According to PET-OMat-S+D3(BJ) (machine-learned potential), Cd3Mn2SeTe4 (I-4m2) (remark: not the ground state) has a shear modulus (Hill average) of 11.82 GPa, a Young's modulus (Hill average) of 32.46 GPa, an elastic constant C11 of 63.75 GPa, an elastic constant C12 of 29.82 GPa, an elastic constant C13 of 37.66 GPa and an elastic constant C33 of 46.47 GPa.
According to PET-OMat-S (machine-learned potential), Na2LaYTe3S (Pm) has a shear modulus (Hill average) of 14.62 GPa, a Young's modulus (Hill average) of 36.35 GPa, a highest zone-centre vibration of the computed cell of 209.8 cm⁻¹, an energy of mixing from Na2LaYS4 and Na2LaYTe4 in the P2/m structure of 32.01 meV/atom, a Poisson's ratio (Hill average) of 0.243 and a longitudinal speed of sound in a polycrystal of 3.092 km/s.
At the PET-OMAD-S (machine-learned potential) level, Sc3CSn (Pm-3m) shows a shear modulus (Hill average) of 82.94 GPa, a Young's modulus (Hill average) of 196.2 GPa, an elastic constant C11 of 231.7 GPa, an elastic constant C12 of 38.98 GPa, an elastic constant C44 of 75.04 GPa and a highest zone-centre vibration of the computed cell of 547.1 cm⁻¹.
At the PET-OMat-S (machine-learned potential) level, SrCa2Zn8Ga (R-3m) shows a shear modulus (Hill average) of 21.80 GPa, a Young's modulus (Hill average) of 56.66 GPa, an elastic constant C11 of 77.04 GPa, an elastic constant C12 of 39.68 GPa, an elastic constant C13 of 31.99 GPa and an elastic constant C33 of 65.81 GPa.
At the MACE-MPA-0 (machine-learned potential) level, Hf6Sc2In (Immm) shows a shear modulus (Hill average) of 42.80 GPa, a Young's modulus (Hill average) of 111.2 GPa, a highest zone-centre vibration of the computed cell of 154.5 cm⁻¹, an energy of mixing from Sc8In and Hf8In in the I4/mmm structure of 20.75 meV/atom, a Poisson's ratio (Hill average) of 0.299 and a longitudinal speed of sound in a polycrystal of 3.756 km/s.
At the GGA-PBEsol level, Ga7AlN4P4 (P3m1) shows a shear modulus (Hill average) of 58.86 GPa, a Young's modulus (Hill average) of 150.7 GPa, an elastic constant C11 of 187.5 GPa, an elastic constant C12 of 73.53 GPa, an elastic constant C13 of 67.79 GPa and an elastic constant C33 of 236.5 GPa.
At the PET-OMat-S (machine-learned potential) level, VFe2S4 (Pm) shows a shear modulus (Hill average) of 28.58 GPa, a Young's modulus (Hill average) of 71.95 GPa, a highest zone-centre vibration of the computed cell of 429.8 cm⁻¹, a Poisson's ratio (Hill average) of 0.259, a longitudinal speed of sound in a polycrystal of 4.521 km/s and a transverse speed of sound in a polycrystal of 2.579 km/s.
At the MACE-MPA-0 (machine-learned potential) level, La2Ir3NiAs2P2 (P2) (2 + 2 superlattice) shows a shear modulus (Hill average) of 43.31 GPa, a Young's modulus (Hill average) of 117.0 GPa, a Poisson's ratio (Hill average) of 0.351, a longitudinal speed of sound in a polycrystal of 4.259 km/s, a transverse speed of sound in a polycrystal of 2.041 km/s and an elastic Debye temperature of 260.9 K.
According to MACE-MPA-0 (machine-learned potential), MgAl2SiO6 (R-3) has a shear modulus (Hill average) of 131.5 GPa, a Young's modulus (Hill average) of 323.4 GPa, an elastic constant C11 of 422.0 GPa, an elastic constant C12 of 124.8 GPa, an elastic constant C13 of 72.51 GPa and an elastic constant C33 of 414.1 GPa.
At the GGA-PBEsol level, RbLiHgTe2 (I-4m2) (in the unit cell of CsLiHgTe2) shows a shear modulus (Hill average) of 8.37 GPa, a Young's modulus (Hill average) of 21.42 GPa, an elastic constant C11 of 41.92 GPa, an elastic constant C12 of 3.55 GPa and an elastic constant C13 of 8.02 GPa.
At the MACE-MPA-0 (machine-learned potential) level, Ti6Ni3AgAl2 (I4mm) shows a shear modulus (Hill average) of 41.48 GPa, a Young's modulus (Hill average) of 112.3 GPa, a highest zone-centre vibration of the computed cell of 311.1 cm⁻¹, an energy of mixing from Ti3Ni2Al and Ti3Ag2Al in the P4/mmm structure of 29.27 meV/atom, a Poisson's ratio (Hill average) of 0.354 and a longitudinal speed of sound in a polycrystal of 5.637 km/s.
According to rev-vdW-DF2, CoAsO4 (C2/m) has a shear modulus (Hill average) of 54.32 GPa, a Young's modulus (Hill average) of 132.7 GPa, an energy relative to the P2/m structure of -1.53 meV/atom and a Poisson's ratio (Hill average) of 0.222.
At the PET-OMAD-S (machine-learned potential) level, YAg (Cmcm) shows a shear modulus (Hill average) of 17.69 GPa, a Young's modulus (Hill average) of 48.89 GPa, a Poisson's ratio (Hill average) of 0.382, a longitudinal speed of sound in a polycrystal of 3.663 km/s, a transverse speed of sound in a polycrystal of 1.601 km/s and an elastic Debye temperature of 187.5 K.
According to PET-MAD-S 1.6+D3(BJ) (machine-learned potential), CdPbP2 (I-42d) has a shear modulus (Hill average) of 22.42 GPa, a Young's modulus (Hill average) of 59.71 GPa, an elastic constant C11 of 76.29 GPa, an elastic constant C12 of 50.31 GPa, an elastic constant C13 of 50.27 GPa and an elastic constant C33 of 77.06 GPa.
According to PET-OMat-S (machine-learned potential), Zr4In2CO (P-3m1) has a shear modulus (Hill average) of 55.03 GPa, a Young's modulus (Hill average) of 141.1 GPa, an elastic constant C11 of 169.5 GPa, an elastic constant C12 of 55.70 GPa, an elastic constant C13 of 85.16 GPa and an elastic constant C33 of 186.4 GPa.
According to PET-OMat-S (machine-learned potential), CoCuAl (P3m1) has a shear modulus (Hill average) of 55.00 GPa, a Young's modulus (Hill average) of 144.4 GPa, an elastic constant C11 of 194.3 GPa, an elastic constant C12 of 97.73 GPa, an elastic constant C13 of 84.19 GPa and an elastic constant C33 of 237.1 GPa.
At the SOGGA level, PdSiS (Pca21) shows a shear modulus (Hill average) of 68.87 GPa, a Young's modulus (Hill average) of 178.4 GPa, a Poisson's ratio (Hill average) of 0.295, a longitudinal speed of sound in a polycrystal of 6.364 km/s and a transverse speed of sound in a polycrystal of 3.429 km/s.
According to MACE-MPA-0 (machine-learned potential), Pd3InSn2Sb6 (R-3) has a shear modulus (Hill average) of 16.82 GPa, a Young's modulus (Hill average) of 46.48 GPa, an elastic constant C11 of 86.21 GPa, an elastic constant C12 of 52.82 GPa, an elastic constant C13 of 54.91 GPa and an elastic constant C33 of 93.73 GPa.
According to SevenNet-l3i5 (machine-learned potential), Hf2Zr4Pt3AuNi2Al6 (Cm) has a shear modulus (Hill average) of 20.80 GPa, a Young's modulus (Hill average) of 59.38 GPa, a highest zone-centre vibration of the computed cell of 303.2 cm⁻¹, a Poisson's ratio (Hill average) of 0.428, a longitudinal speed of sound in a polycrystal of 4.181 km/s and a transverse speed of sound in a polycrystal of 1.487 km/s.
At the PET-MAD-S 1.6 (machine-learned potential) level, In3Al3P5N (P3m1) shows a shear modulus (Hill average) of 40.85 GPa, a Young's modulus (Hill average) of 104.7 GPa, an elastic constant C11 of 141.6 GPa, an elastic constant C12 of 51.23 GPa, an elastic constant C13 of 42.27 GPa and an elastic constant C33 of 165.6 GPa.
At the PET-MAD-S 1.6 (machine-learned potential) level, CdZn2Se2S (Cc) shows a shear modulus (Hill average) of 24.88 GPa, a Young's modulus (Hill average) of 65.61 GPa, a highest zone-centre vibration of the computed cell of 301.9 cm⁻¹, an energy of mixing from CdZn2Se3 and CdZn2S3 in the Cc structure of 0.735 meV/atom, a Poisson's ratio (Hill average) of 0.319 and a longitudinal speed of sound in a polycrystal of 4.279 km/s.
According to PET-OMat-S (machine-learned potential), TaMoAsP (Imm2) has a shear modulus (Hill average) of 89.46 GPa, a Young's modulus (Hill average) of 231.8 GPa, a Poisson's ratio (Hill average) of 0.296, a longitudinal speed of sound in a polycrystal of 5.596 km/s, a transverse speed of sound in a polycrystal of 3.014 km/s and an elastic Debye temperature of 396.4 K.
According to PET-MAD-S 1.6 (machine-learned potential), Au2HgSiSSe3 (Cm) has a shear modulus (Hill average) of 10.75 GPa, a Young's modulus (Hill average) of 27.92 GPa, a Poisson's ratio (Hill average) of 0.298, a longitudinal speed of sound in a polycrystal of 2.244 km/s, a transverse speed of sound in a polycrystal of 1.203 km/s and an elastic Debye temperature of 136.9 K.
At the MACE-MPA-0 (machine-learned potential) level, Lu6CoRhNi4 (I4/mmm) shows a shear modulus (Hill average) of 43.11 GPa, a Young's modulus (Hill average) of 112.8 GPa, a highest zone-centre vibration of the computed cell of 140.7 cm⁻¹, an energy of mixing from Lu3RhNi2 and Lu3CoNi2 in the P4/mmm structure of 3.741 meV/atom, a Poisson's ratio (Hill average) of 0.308 and a longitudinal speed of sound in a polycrystal of 3.756 km/s.
At the r²SCAN level, TiCo4Ge3 (I4/mmm) (remark: doubtful) shows a shear modulus (Hill average) of 52.30 GPa, a Young's modulus (Hill average) of 143.3 GPa, an elastic constant C11 of 276.5 GPa, an elastic constant C12 of 136.2 GPa, an elastic constant C13 of 136.9 GPa and an elastic constant C33 of 279.0 GPa.
At the MACE-MPA-0 (machine-learned potential) level, GaNbO4 (P1) (P1 order with 65% unlike pairs) shows a shear modulus (Hill average) of 45.73 GPa, a Young's modulus (Hill average) of 123.1 GPa, a highest zone-centre vibration of the computed cell of 911.9 cm⁻¹, an energy relative to the C2/m order of 54.61 meV/atom, a Poisson's ratio (Hill average) of 0.346 and a longitudinal speed of sound in a polycrystal of 6.404 km/s.
According to PET-OMat-S (machine-learned potential), KCaSbBr2Cl4 (C2) has a shear modulus (Hill average) of 4.75 GPa, a Young's modulus (Hill average) of 12.60 GPa, a Poisson's ratio (Hill average) of 0.328, a longitudinal speed of sound in a polycrystal of 2.646 km/s, a transverse speed of sound in a polycrystal of 1.340 km/s and an elastic Debye temperature of 136.6 K.
At the GGA-PBEsol level, BaSr2ZnSi2O8 (P-3m1) shows a shear modulus (Hill average) of 53.48 GPa, a Young's modulus (Hill average) of 138.2 GPa, an elastic constant C11 of 177.7 GPa, an elastic constant C12 of 81.30 GPa and an elastic constant C13 of 56.14 GPa.
At the PET-OMat-S (machine-learned potential) level, Ba2Ir3Pt (C2/m) shows a shear modulus (Hill average) of 42.78 GPa, a Young's modulus (Hill average) of 114.2 GPa, a highest zone-centre vibration of the computed cell of 143.6 cm⁻¹, an energy relative to the R-3m order of -3.148 meV/atom, a Poisson's ratio (Hill average) of 0.334 and a longitudinal speed of sound in a polycrystal of 3.545 km/s.
According to PET-OMAD-S (machine-learned potential), Cd3Zn2STe4 (Imm2) has a shear modulus (Hill average) of 16.96 GPa, a Young's modulus (Hill average) of 45.33 GPa, a Poisson's ratio (Hill average) of 0.336, a longitudinal speed of sound in a polycrystal of 3.485 km/s, a transverse speed of sound in a polycrystal of 1.732 km/s and an elastic Debye temperature of 186.9 K.
According to PET-OMat-S (machine-learned potential), NbAu4 (I4/m) has a shear modulus (Hill average) of 32.25 GPa, a Young's modulus (Hill average) of 90.20 GPa, an elastic constant C11 of 176.5 GPa, an elastic constant C12 of 128.3 GPa, an elastic constant C13 of 137.5 GPa and an elastic constant C33 of 175.1 GPa.
At the PET-OMat-S (machine-learned potential) level, Fe2CoPd3 (P2/m) shows a shear modulus (Hill average) of 71.59 GPa, a Young's modulus (Hill average) of 184.4 GPa, a Poisson's ratio (Hill average) of 0.288, a longitudinal speed of sound in a polycrystal of 4.918 km/s, a transverse speed of sound in a polycrystal of 2.685 km/s and an elastic Debye temperature of 373.0 K.